Calculated properties

DFT (r2SCAN) gives La7Sc in Fm-3m a closest La–La contact distance of 3.68 Å and a shortest La–Sc bond length of 3.68 Å.
HSE06 + SOC gives MgInGaTe4 in I-4 a ni at 900 K of 8e+14 cm^-3.
DFT (r2SCAN) gives Ca8RhSn2 in No. 12 a bare plasma frequency ωpl of 1.76 eV, an RMS Fermi velocity of 2.73 ×10⁵ m/s, a ρ0λ product of 49.6 ×10⁻¹⁶ Ω m², a minimum unscreened plasma frequency of 1.19 eV, a largest principal plasma frequency of 2.18 eV and an electrical resistivity times electron mean free path (ρ·λ) for transport along the best axis of 38.2 ×10⁻¹⁶ Ω m².
r2SCAN+rVV10 gives a-Si0.2C0.72H0.08 (2.715 g/cm3) (remark: a learned potential made the glass) a tensile modulus of 296.250 GPa, a mean coordination number (MCN) of 3.615, an average nearest-neighbor bond length of 1.696 Å, a formation energy E_f of 0.485 eV per atom and a p of 5.223 GPa.
DFT (r2SCAN) gives MgCoSb in No. 166 a partial DOS of Co 3d states at EF per eV and Co atom of 0.96, a partial DOS of Sb 5s states at EF per eV and Sb atom of 0.027 and a partial DOS of Sb 5p states at EF per eV and Sb atom of 0.30.
DFT (r2SCAN) predicts that Pt2Ag2Au3 in C2/m has a shear modulus of elasticity of 37.5 GPa, a tensile modulus of 104 GPa, a ν of 0.39, a D_calc of 17 g/cm³, a bulk modulus of 159 GPa and a universal anisotropy factor AU of 1.0.
DFT (r2SCAN) predicts that La2Ni4PtGe3 in No. 115 has an EFG Vzz (La) of 1.66 ×10²¹ V/m², a quadrupole asymmetry parameter for lanthanum of 0.70, a La quadrupolar coupling magnitude of 8.29 MHz and a highest nuclear quadrupole resonance frequency of lanthanum of 1.68 MHz.
DFT (r2SCAN) gives Sc4SiGe3O14 in No. 1 a D_calc of 4.038 g/cm³, a mean nearest-neighbour distance of 1.778 Å, a cell parameter a of 4.867 Å, a b-axis length of 5.343 Å, a unit-cell parameter c of 10.33 Å and an average bond length from Si to its 4 closest atoms of 1.635 Å.
r2SCAN+rVV10 gives BaIn6Br8 in No. 147 an average volume per atom of 32.9 A^3/atom.
HSE06 + SOC predicts that conduction electrons in PtN2S2 in No. 12 has a S at carrier concentration 1e+18 cm⁻³ and T = 900 K of -818 uV/K, a S at carrier concentration 1e+19 cm⁻³ and T = 900 K of -620 uV/K, a S at carrier concentration 1e+20 cm⁻³ and T = 900 K of -422 uV/K and a S at carrier concentration 1e+21 cm⁻³ and T = 900 K of -223 uV/K.
In experiments on Cr2Al (I4/mmm), the density is 5.633 g/cm³ (X-ray). DFT-PBEsol predicts that Cr2Al in No. 164 (magnetic ordering: 120° spiral) has a cell parameter a of 4.058 Å, a unit-cell parameter c of 2.524 Å, a D_calc of 6.042 g/cm³ and a mean nearest-neighbour distance of 2.450 Å.
DFT (r2SCAN) predicts that InAl2P3 in No. 9 has a linear pressure coefficient of Eg of -18.4 meV/GPa, a calculated slope of Eg versus the natural logarithm of volume of 1.52 eV, a calculated derivative of the smallest direct gap with respect to ln V of 1.60 eV and a bulk modulus of 82.7 GPa.
r2SCAN+rVV10 gives CuPuBr6 in No. 12 an E_above_hull of 41 meV atom⁻¹, a cohesive energy per atom of 3.20 eV per atom, a D_calc of 5.38 g/cm³ and a ΔHf (incl. SOC) of -1.115 eV per atom.
r2SCAN+U predicts that LaW4O12 in Im-3m has an ε1 at 633 nm of -1.8 and an imaginary dielectric function ε2(633 nm) of 0.41.
DFT (r2SCAN) predicts that Mg2PdBi in No. 51 has an abs. cross section per particle volume (small sphere in water, 400–700 nm) of 20 μm²/μm³ and an abs. cross section per particle volume (small sphere in water, 700–1350 nm) of 3.7 μm²/μm³.
PBEsol+SOC gives LaAgPdAu in No. 47 a density of states within about 0.2 eV of the Fermi energy of 0.463 states/eV per atom and a mean Fermi velocity ⟨vF⟩ of 5.929 10⁵ m/s.
DFT (r2SCAN) predicts that Mn2GeO6 in No. 136 has a calculated VBM–CBM gap of 1.10 eV.
DFT (r2SCAN) gives SrMgGe3 in No. 63 a Ge 4s orbital occupancy per atom of 1.6, a normalized first moment of the occupied Ge 4s projected density of states about EF of -8.54 eV, a Ge 4p orbital occupancy per atom of 3.3 and a normalized first moment of the occupied Ge 4p projected density of states about EF of -2.96 eV.
r2SCAN with HSE06 band edges gives a Sn-on-In substitution (Sn(In)) in In3GaN4 in No. 8 (Wyckoff position 2a at (0.49, 0, 0.49), chemical potentials set by the host's decomposition phases) (remark: further charges may be stable; Its formation energy is below zero at every Fermi level, so either the crystal takes up this defect in bulk, or a competing phase that would limit it isn't listed) a defect formation energy at the valence band maximum (q = +1) of -1.46 eV and a defect formation energy at the valence band maximum (q = 0) of -0.46 eV.
r2SCAN+rVV10 shifted to the HSE06 gap predicts that C8H14N6S2Zn in No. 2 has a static index of refraction (electronic only) of 1.96, an optical dielectric constant of 3.84, a refractive index at 589 nm of 2.19, a birefringence in the long-wavelength limit of 0.591, a Δn(589 nm) of 1.019 and a direct absorption onset at α = 1 μm⁻¹ of 2.66 eV.
r2SCAN+rVV10 shifted to the HSE06 gap gives C16H19N2Sb in No. 2 a direct absorption onset at α = 1 μm⁻¹ of 3.05 eV, a calculated absorption threshold measured from the band-gap energy of 0.03 eV, a direct absorption onset at α = 10 μm⁻¹ of 3.09 eV, an absorption coefficient at 589 nm from direct transitions of 0.00 per μm and an ideal PCE at 0.5 μm absorber thickness (direct transitions only) of 2.4 %.
DFT (r2SCAN) gives the diamond (111)–Sc3RuC4 interface an interface energy per unit area of 2.56 J/m².
r2SCAN + SOC gives conduction electrons in Ba3Hf2O5S2 in No. 139 a S at carrier concentration 1e+18 cm⁻³ and T = 300 K of -543 uV/K, a S at carrier concentration 1e+19 cm⁻³ and T = 300 K of -346 uV/K, a S at carrier concentration 1e+20 cm⁻³ and T = 300 K of -160 uV/K and a S at carrier concentration 1e+21 cm⁻³ and T = 300 K of -38 uV/K.
DFT (r2SCAN) gives Ca4InSi3 in No. 25 a calculated VBM–CBM gap of 0.00 eV.